Computed values

With r²SCAN+U shifted to the HSE06 gap, we obtain for Cr1 Li4 O6 Os1 (C2) a n(589 nm, E ⊥ ab) of 2.13, an index of refraction along b at a wavelength of 589 nm of 2.29 and a n (E ∥ a, λ = 589 nm) of 2.31.
With DFT (r2SCAN), we obtain for Fe5 Mn2 (P-1) (remark: metallic, and in good metals electrons carry most of the heat) a B/G of 2.05, a longitudinal sound velocity v<sub>L</sub> of 5.20 km/s, a speed of sound (transverse waves) of 2.83 km/s, a mean sound velocity v<sub>m</sub> of 3.16 km/s, a θ<sub>D</sub> of 406 K and a lower limit of lattice thermal conductivity of 1.1 W/(m K).